DFT results

Compound, Space group, System, Theory, Remark, Result
Ba₂SnTe₃, No. 164, -, r²SCAN, -, electron effective mass 0.29 electron masses
orthorhombic disilicon dinitride oxide, -, "Ni hopping between interstitial positions, neutral charge state", HSE06, -, migration barrier (along [0 0 1]) 0.62 eV
KNiIrCl₆, No. 149, -, r2SCAN+U+rVV10, -, Curie Weiss temperature 0.32 K
C₁₈H₂₀N₄O₈, No. 2, -, r2SCAN+rVV10, -, electron mass (along a) 1.1 m_e
CuCoP₂O₇, No. 1, -, r2SCAN+U, -, electron effective mass 11.00 electron masses
Ti4Rh2In5, P2/m, -, r²SCAN, -, plasma frequency 2.24 eV; rms Fermi velocity 3.16 ×10⁵ m/s; resistivity times mean free path 33.1 ×10⁻¹⁶ Ω m²; lowest plasma frequency 1.56 eV; highest plasma frequency 2.74 eV; resistivity times mean free path along best axis 23.1 ×10⁻¹⁶ Ω m²
Ag2SiS3, Cmc21, -, HLE17, -, electron effective mass 0.33 electron masses
Sc3Sn, Pmmn, -, r²SCAN, -, electrons outside the atoms per formula unit 0.02
Y₃Cu₂Ga₃, No. 63, -, r²SCAN, -, reflectance (450 nm) 39 %; reflectance (550 nm) 47 %; reflectance (633 nm) 53 %; reflectance (650 nm) 54 %
Ta₄W₃, No. 8, -, r²SCAN, -, reflectance (450 nm) 50 %; reflectance (550 nm) 53 %; reflectance (633 nm) 54 %; reflectance (650 nm) 54 %
LaFe4B, P6/mmm, -, r²SCAN, -, calculated band gap 0.0 eV
B₃AsO₆, No. 5, -, r²SCAN, -, distance to the next valence band 0.56 eV
gold monosulfide (AuS), No. 12, -, r2SCAN+rVV10, -, formation energy -0.1 eV per atom
β-lutetium pyrosilicate, -, interstitial O (Oᵢ), r2SCAN with HSE06 band edges, further charges may be stable, unpaired electrons (charge +2) 0.00; unpaired electrons (charge +1) 1; unpaired electrons (charge 0) 0.00; unpaired electrons (charge -2) 0.00
Pd8Cu2Se, Immm, -, r²SCAN, -, absorption of a small sphere in water (400 to 700 nm) 18 μm²/μm³; absorption of a small sphere in water (700 to 1350 nm) 4.3 μm²/μm³
C₆H₄CdN₆O₈Pb₂, No. 15, -, r2SCAN+rVV10, -, energy above hull 0.0 meV/atom; cohesive energy 5.11 eV/atom; density 4.72 g/cm³; formation energy with spin-orbit coupling -0.833 eV/atom